DFT results

Q: What does r2SCAN, with independent particles give for Gd₃ScO (Pm3̄m)?
A: The imaginary part of the film's refractive index at 365 nm is 2.29 and the refractive index n of the film at 365 nm is 1.55.

Q: What does r2SCAN, with independent particles give for YNiCuSi₂ (I4̄m2)?
A: The imaginary part of the film's refractive index at 365 nm is 2.35 and the refractive index n of the film at 365 nm is 2.64.